| crystal | space group | functional | result |
|---|---|---|---|
| monoclinic Pu2Cl3F2 | C2/m, no. 12 | DFT-r2SCAN | μ_0M_s 0.78 T |
| monoclinic PbFe2(AsO4)2(OH)2 | C2/m, no. 12 | r2SCAN+U | magnitude of e²qQ/h at the H site 0.244 MHz; H NQR frequency ν_NQR (highest line) 0.186 MHz; principal component of the electric field gradient at the arsenic site -7.31 ×10²¹ V/m²; (Vxx − Vyy)/Vzz at the As site 0.80; magnitude of e²qQ/h at the As site 55.0 MHz; As NQR frequency ν_NQR (highest line) 30.3 MHz |
| InGaP2(100) (P-4m2) [zincblende (110)] on an InGaAs2(112) (P-4m2) [zincblende (110)] substrate, fit 3 | - | r2SCAN+rVV10 | ideal work of separation 1.69 J/m2; shortest cross-interface distance d_min 2.39 Å; interface dipole barrier 0.27 eV |
| C2H12O4S | P21/c | r2SCAN+rVV10 | shear elastic modulus 5.6 GPa; Young's modulus 14.6 GPa; Poisson's ratio 0.30; crystal density 1.37 g/cm3; bulk modulus −V(∂P/∂V) 11.8 GPa; elastic anisotropy (universal index) 1.3 |